- Sr2CaWO6 in P21/c, Ni on W's site: r²SCAN with HSE06 band edges (remark: further charges may be stable) ZPL energy for electron capture by the -1 charge state 2.93 eV, d$_{FC}$ (electron capture, initial charge state -1) 0.83 eV, mean phonon energy ħω for electron capture at q = -1 59 meV, lower limit of the Huang-Rhys parameter for electron capture at q = -1 14.0, classical CC-diagram barrier to nonradiative electron trapping by a defect of charge -1 1.33 eV, luminescence band maximum for radiative capture of an electron by the defect with charge -1 2.10 eV
- Be(H2PO2)2 in P41212, H vacancy, site 8b at 0.01 0.16 0.19: r²SCAN+rVV10 with HSE06 band edges ZPL energy for electron capture by the 0 charge state 3.80 eV, d$_{FC}$ (electron capture, initial charge state 0) 1.77 eV, mean phonon energy ħω for electron capture at q = 0 86 meV, classical CC-diagram barrier to nonradiative electron trapping by a defect of charge 0 0.59 eV, luminescence band maximum for radiative capture of an electron by the defect with charge 0 2.04 eV, emission FWHM at 300 K for electron capture in charge state 0 0.95 eV
- Na$_{3}$BP$_{2}$ in P2$_{1}$/c, P vacancy, 4e Wyckoff site, (x, y, z) = (0.45, 0.06, 0.73): r²SCAN with HSE06 band edges (remark: further charges may be stable) zero-phonon energy for hole capture at a centre of charge 0 1.75 eV, reorganisation energy λ for hole capture by a centre of charge 0 0.44 eV, average phonon energy ⟨ħω⟩ for hole trapping at a defect of charge 0 55 meV, lower bound on the Huang–Rhys factor S for hole capture in charge state 0 8.0, classical barrier for nonradiative hole capture in charge state 0 0.96 eV, photoluminescence peak energy for radiative recombination of a valence-band hole with the defect in charge state 0 1.31 eV
- calcite-type indium(III) borate, O self-interstitial: r²SCAN with HSE06 band edges zero-phonon energy for hole capture at a centre of charge -1 2.53 eV, average phonon energy ⟨ħω⟩ for hole trapping at a defect of charge -1 47 meV, classical barrier for nonradiative hole capture in charge state -1 0.13 eV, 300 K emission peak width (FWHM) for capture of a VBM hole by the -1 charge state 0.77 eV
- AgCdInSe$_{3}$ in Cm, Co-for-In substitution: r²SCAN+rVV10 with HSE06 band edges ZPL energy for electron capture by the 0 charge state 0.55 eV, d$_{FC}$ (electron capture, initial charge state 0) 0.12 eV, luminescence band maximum for radiative capture of an electron by the defect with charge 0 0.43 eV, emission FWHM at 300 K for electron capture in charge state 0 0.19 eV
- T2-MgAl$_{2}$C$_{2}$ in P-3m1, B-for-C substitution: r²SCAN with HSE06 band edges ZPL energy for electron capture by the 0 charge state 1.84 eV, d$_{FC}$ (electron capture, initial charge state 0) 0.39 eV, mean phonon energy ħω for electron capture at q = 0 65 meV, lower limit of the Huang-Rhys parameter for electron capture at q = 0 6.0, classical CC-diagram barrier to nonradiative electron trapping by a defect of charge 0 1.37 eV, luminescence band maximum for radiative capture of an electron by the defect with charge 0 1.45 eV
- Zr(PO4)F in C2/c, Al on Zr's site: r²SCAN with HSE06 band edges (remark: further charges may be stable) ZPL energy for electron capture by the 0 charge state 4.30 eV, d$_{FC}$ (electron capture, initial charge state 0) 1.59 eV, mean phonon energy ħω for electron capture at q = 0 87 meV, lower limit of the Huang-Rhys parameter for electron capture at q = 0 18.2, classical CC-diagram barrier to nonradiative electron trapping by a defect of charge 0 1.16 eV, luminescence band maximum for radiative capture of an electron by the defect with charge 0 2.71 eV
- TiSi$_{2}$O$_{6}$ in C2/c, Ti vacancy: r²SCAN with HSE06 band edges (remark: further charges may be stable) zero-phonon energy for hole capture at a centre of charge -2 3.61 eV, classical barrier for nonradiative hole capture in charge state -2 0.17 eV
- SrCuScS$_{3}$ in Cmcm, Fe-for-Sc substitution: r²SCAN with HSE06 band edges (remark: further charges may be stable) ZPL energy for electron capture by the 0 charge state 1.02 eV, d$_{FC}$ (electron capture, initial charge state 0) 0.32 eV, mean phonon energy ħω for electron capture at q = 0 29 meV, lower limit of the Huang-Rhys parameter for electron capture at q = 0 10.9, classical CC-diagram barrier to nonradiative electron trapping by a defect of charge 0 0.39 eV, luminescence band maximum for radiative capture of an electron by the defect with charge 0 0.71 eV
- Pb2(BO3)Br in P321, Bi on Pb's site: r²SCAN with HSE06 band edges (remark: further charges may be stable) zero-phonon energy for hole capture at a centre of charge -1 3.15 eV, reorganisation energy λ for hole capture by a centre of charge -1 0.99 eV, average phonon energy ⟨ħω⟩ for hole trapping at a defect of charge -1 32 meV, classical barrier for nonradiative hole capture in charge state -1 1.18 eV, photoluminescence peak energy for radiative recombination of a valence-band hole with the defect in charge state -1 2.16 eV, 300 K emission peak width (FWHM) for capture of a VBM hole by the -1 charge state 0.57 eV
- rock-salt CaSe in Fm-3m, N on Se's site: r²SCAN+rVV10 with HSE06 band edges ZPL energy for electron capture by the 0 charge state 2.12 eV, d$_{FC}$ (electron capture, initial charge state 0) 0.90 eV, mean phonon energy ħω for electron capture at q = 0 25 meV, lower limit of the Huang-Rhys parameter for electron capture at q = 0 36.3, classical CC-diagram barrier to nonradiative electron trapping by a defect of charge 0 0.41 eV, luminescence band maximum for radiative capture of an electron by the defect with charge 0 1.22 eV
- HP3-silicon(IV) sulfide, Si vacancy: r²SCAN with HSE06 band edges (remark: further charges may be stable) zero-phonon energy for hole capture at a centre of charge -1 2.62 eV, reorganisation energy λ for hole capture by a centre of charge -1 1.37 eV, average phonon energy ⟨ħω⟩ for hole trapping at a defect of charge -1 23 meV, lower bound on the Huang–Rhys factor S for hole capture in charge state -1 58.6, classical barrier for nonradiative hole capture in charge state -1 0.28 eV, photoluminescence peak energy for radiative recombination of a valence-band hole with the defect in charge state -1 1.25 eV